When NaLaSn₂O₆ (No. 123) is calculated with SevenNet-l3i5 (machine-learned potential), the conventional cell volume (Z = 1) is 136.1 Å³.
We ran r2SCAN on Cs3LiPd2H4 (Amm2) and found that its cell volume is 486.8 Å³, its number of formula units Z is 2 and its volume per atom is 24.34 Å³.
We ran r2SCAN on Y₂Fe₃RhGe₄ (No. 72) and found that its volume of the conventional unit cell is 676.8 Å³ and its number of formula units Z is 4.
When tetragonal cesium superoxide (No. 139) is calculated with PBE, the unit cell volume is 147.1 Å³ and the number of atoms in the cell is 6.
We ran HSE06 on Li3TaSe2Te2 (Cmm2) and found that its unit cell volume is 539.8 Å³, its number of atoms in the cell is 16 and its volume per atom is 33.74 Å³.
When Rb₃CuTiS₄ (No. 20) is calculated with HSE06, the unit cell volume (Z = 4) is 1104 Å³.
When PtAg₃ (No. 58) is calculated with PBE, the cell volume is 136.6 Å³ and the number of formula units Z is 2.
When beryllium chloride (No. 164) is calculated with PBE+D3, the conventional cell volume (3 atoms) is 53.23 Å³.
We ran r2SCAN on YV2Fe5Co5 (Imm2) and found that its unit-cell volume (Z = 2) is 336.2 Å³ and its volume per atom is 12.93 Å³.
When Ni₂Cu₅Al (No. 123) is calculated with r2SCAN, the unit cell volume is 91.12 Å³, the number of atoms in the cell is 8 and the volume per atom is 11.39 Å³.
We ran PBEsol on TaNb₂CrN₄ (No. 160) and found that its unit cell volume (hexagonal axes) is 242.1 Å³ and its number of atoms in the cell is 24.
When Te₈Se (No. 5) is calculated with PBEsol, the unit-cell volume (18 atoms) is 559.1 Å³.